DFT results

In2AlGaTe4 in Cm | PET-OMat-S (machine-learned potential) | unit cell volume (16 atoms) 529.6 Å³
titanium niobium tin carbide (TiNbSnC) in No. 164 | r2SCAN+rVV10 | unit cell volume (Z = 2) 122.2 Å³ | volume per atom 15.28 Å³
Ni-Co-Pt-Al compound NiCoPtAl₃ in No. 99 | GGA-PBE | unit cell volume 76.87 Å³ | number of formula units Z 1
Sn₂SSe in No. 123 | DFT-LDA | unit cell volume 97.66 Å³ | number of formula units Z 1
Hg₈SSe₄Te₃ in No. 156 | Stillinger-Weber (force field) | unit cell volume 475.1 Å³ | number of atoms in the cell 16 | volume per atom 29.69 Å³
Zn2InCrS5 in Pm | r2SCAN+rVV10 | unit cell volume (Z = 2) 372.8 Å³
SnSiGe₂ in No. 160 | PET-OMat-S (machine-learned potential) | unit cell volume (hexagonal axes) 309.8 Å³ | number of formula units Z 3 | volume per atom 25.82 Å³
normal spinel magnesium indate | r²SCAN | unit cell volume (56 atoms) 715.7 Å³
silicon tetrahydride (SiH₄) in No. 15 | r2SCAN+D3(BJ) (remark: doubtful: two programs disagree under rev-vdW-DF2) | unit cell volume 241.5 Å³ | number of formula units Z 4 | volume per atom 12.07 Å³
Cu₃AsSe₄ in No. 31 | PET-MAD-S 1.6 (machine-learned potential) | unit cell volume (16 atoms) 342.2 Å³ | volume per atom 21.38 Å³
titanium monoaluminide (TiAl) in No. 187 | GGA-PBE | unit cell volume (2 atoms) 33.40 Å³
Ca-Bi compound CaBi₂ in No. 63 | DFT-LDA | unit cell volume 345.4 Å³ | number of formula units Z 4
Y-Zr-Sc-Zn compound Y₄ZrScZn₆ in No. 12 | HSE | unit cell volume (Z = 2) 517.3 Å³
Hf3Si3N8 in R-3m | PET-OMat-S (machine-learned potential) | unit cell volume (hexagonal axes) 460.9 Å³ | number of formula units Z 3 | volume per atom 10.97 Å³
nickel platinum silicide (Ni₅PtSi₃) in No. 38 | GGA-PBEsol | unit cell volume (18 atoms) 207.7 Å³
zinc manganese fluoride (ZnMnF₅) in No. 15 | r2SCAN+U | unit cell volume (Z = 4) 353.9 Å³
In₂Ga₂BAs₅ in No. 119 | GGA-PBEsol | unit cell volume (Z = 2) 453.4 Å³
TaZn in P4/mmm | GGA-PBEsol | unit cell volume (2 atoms) 30.97 Å³ | volume per atom 15.49 Å³
RuSeTe in No. 31 | PET-OMAD-S (machine-learned potential) | unit cell volume (6 atoms) 121.9 Å³
Pd-Ag compound Pd₇Ag₆ in No. 166 | PET-MAD-S 1.6 (machine-learned potential) | unit cell volume (hexagonal axes) 657.3 Å³ | number of formula units Z 3
Nb3Cu2 in I4/mmm | r²SCAN | unit cell volume (Z = 2) 156.5 Å³
indium gallium oxide (InGaO₃) in No. 33 | GGA-PBE | unit cell volume (Z = 4) 222.1 Å³ | volume per atom 11.10 Å³
TlGeAs in No. 164 | r2SCAN+rVV10 | unit cell volume 152.9 Å³ | number of formula units Z 2
CsNaO8I2 in R-3m | revPBE+D3(BJ) | unit cell volume (hexagonal axes) 698.4 Å³ | number of formula units Z 3
bismuth cadmium telluride (BiCdTe) in No. 166 | optB86b-vdW | unit cell volume (hexagonal axes, Z = 6) 619.4 Å³ | volume per atom 34.41 Å³
C54 titanium disilicide in No. 70 | GGA-PBEsol | unit cell volume 332.3 Å³ | number of atoms in the cell 24 | volume per atom 13.85 Å³
Co-Al compound CoAl₄ in No. 65 | r²SCAN | unit cell volume 149.3 Å³ | number of atoms in the cell 10 | volume per atom 14.93 Å³
Cs2PtTe2 in C2/m | r²SCAN | unit cell volume 388.2 Å³ | number of formula units Z 2 | volume per atom 38.82 Å³
CaTiH5 in Imma | HISS | unit cell volume 323.4 Å³ | number of atoms in the cell 28
Cr-Ni compound Cr₈Ni in No. 139 | r²SCAN | unit cell volume (18 atoms) 201.7 Å³
Ca3BAsO3 in P63/mmc | SevenNet-l3i5 (machine-learned potential) | unit cell volume 279.9 Å³ | number of atoms in the cell 16
gamma-MoC in P-6m2 | PET-OMAD-S (machine-learned potential) | unit cell volume 20.33 Å³ | number of formula units Z 1